Computed values

Task: estimate the r²SCAN+rVV10 result for Cu2GaAlTe4 [I-4].
Answer: electrons per atom (filled shells, Cu 3d) 9.8, band centre from the valence band top (filled shells, Cu 3d) -2.28 eV, electrons per atom (filled shells, Ga 4s) 1.2, band centre from the valence band top (filled shells, Ga 4s) -7.47 eV, electrons per atom (filled shells, Ga 4p) 1.9 and electrons per atom (filled shells, Al 3p) 1.8

Q: What does r²SCAN+U give for Ba2MnTaO6 [C2/c]?
A: The elastic constant (C11) is 294 GPa, the elastic constant (C12) is 94.0 GPa, the elastic constant (C13) is 84.0 GPa, the elastic constant (C22) is 250 GPa, the elastic constant (C23) is 73.9 GPa and the elastic constant (C33) is 293 GPa.